When Sr2IrPdN [P4/mmm, tetragonal] is calculated with r2SCAN, the energy above hull is 30 meV/atom, the cohesive energy is 4.57 eV/atom, the states at Fermi level is 0.30 per eV per atom, the unenhanced Sommerfeld coefficient is 3.60 mJ/(mol K²), the density is 7.45 g/cm³ and the formation energy with spin-orbit coupling is -0.633 eV/atom.

We ran r2SCAN on Ca4PdO6 [R-3c, rhombohedral] and found that its isochoric heat capacity (50 K) is 24 J/(mol K), its isochoric heat capacity (100 K) is 89 J/(mol K), its isochoric heat capacity (200 K) is 180 J/(mol K), its isochoric heat capacity (298 K) is 222 J/(mol K), its isochoric heat capacity (600 K) is 258 J/(mol K) and its isochoric heat capacity (1000 K) is 268 J/(mol K).

When Zr2Ir6B [Fm-3m] is calculated with r2SCAN, the energy above hull is 0.0 meV/atom, the cohesive energy is 7.59 eV/atom, the states at Fermi level is 0.36 per eV per atom, the unenhanced Sommerfeld coefficient is 7.56 mJ/(mol K²), the density is 17.01 g/cm³ and the formation energy with spin-orbit coupling is -0.858 eV/atom.

When PaCo6Si4 [P-6m2, hexagonal] is calculated with r2SCAN, the energy above hull is 0.0 meV/atom, the cohesive energy is 5.37 eV/atom, the states at Fermi level is 0.43 per eV per atom, the unenhanced Sommerfeld coefficient is 11.0 mJ/(mol K²), the density is 8.65 g/cm³ and the formation energy with spin-orbit coupling is -0.528 eV/atom.

When Tm(SeO3)Cl [Pnma, orthorhombic] is calculated with r2SCAN, the vibrational entropy (50 K) is 18.0 J/(mol K), the vibrational entropy (100 K) is 53.4 J/(mol K), the vibrational entropy (200 K) is 112.8 J/(mol K), the vibrational entropy (298 K) is 157.8 J/(mol K), the vibrational entropy (600 K) is 249.6 J/(mol K) and the vibrational entropy (1000 K) is 322.2 J/(mol K).

When Ag3Au3Zn2 [Cmcm] is calculated with r2SCAN, the energy above hull is 61 meV/atom, the cohesive energy is 2.81 eV/atom, the states at Fermi level is 0.30 per eV per atom, the unenhanced Sommerfeld coefficient is 5.76 mJ/(mol K²), the density is 12.42 g/cm³ and the formation energy with spin-orbit coupling is -0.090 eV/atom.

In experiments on BeS (F-43m), the standard entropy is 8 cal/(mol K) (298 K). When wurtzite BeS [P63mc] is calculated with r2SCAN, the vibrational entropy (50 K) is 0.6 J/(mol K), the vibrational entropy (100 K) is 4.6 J/(mol K), the vibrational entropy (200 K) is 17.2 J/(mol K), the vibrational entropy (298 K) is 29.8 J/(mol K), the vibrational entropy (600 K) is 58.8 J/(mol K) and the vibrational entropy (1000 K) is 83.0 J/(mol K).

When Ca3Pd7P2 [Cmmm, orthorhombic] is calculated with r2SCAN, the energy above hull is 50 meV/atom, the cohesive energy is 4.31 eV/atom, the states at Fermi level is 0.52 per eV per atom, the unenhanced Sommerfeld coefficient is 14.8 mJ/(mol K²) and the density is 7.15 g/cm³.

We ran r2SCAN+rVV10 on Tl4HgBr6 [P4/mnc, tetragonal] and found that its vibrational entropy (50 K) is 180 J/(mol K), its vibrational entropy (100 K) is 339 J/(mol K), its vibrational entropy (200 K) is 519 J/(mol K), its vibrational entropy (298 K) is 627 J/(mol K), its vibrational entropy (600 K) is 817 J/(mol K) and its vibrational entropy (1000 K) is 957 J/(mol K).

When SrPt2Ga2 [I4/mmm, tetragonal] is calculated with r2SCAN, the energy above hull is 35 meV/atom, the cohesive energy is 4.67 eV/atom, the states at Fermi level is 0.47 per eV per atom, the unenhanced Sommerfeld coefficient is 5.55 mJ/(mol K²), the density is 10.21 g/cm³ and the formation energy with spin-orbit coupling is -0.875 eV/atom.

Experimentally, UB2C (β, rhombohedral, R-3m) has a Sommerfeld coefficient of 35 mJ/(mol K²) (polycrystal, C/T at 1.12 K, not extrapolated; about 10% UBC impurity, PPMS calorimetry). We ran r2SCAN on orthorhombic UB2C and found that its energy above hull is 1 meV/atom, its cohesive energy is 6.86 eV/atom, its states at Fermi level is 0.43 per eV per atom, its unenhanced Sommerfeld coefficient is 4.04 mJ/(mol K²), its density is 10.21 g/cm³ and its formation energy with spin-orbit coupling is -0.516 eV/atom.

We ran r2SCAN+rVV10 on TlRe3Se4Cl2 [P-1, triclinic] and found that its vibrational entropy (50 K) is 56 J/(mol K), its vibrational entropy (100 K) is 133 J/(mol K), its vibrational entropy (200 K) is 263 J/(mol K), its vibrational entropy (298 K) is 353 J/(mol K), its vibrational entropy (600 K) is 521 J/(mol K) and its vibrational entropy (1000 K) is 647 J/(mol K).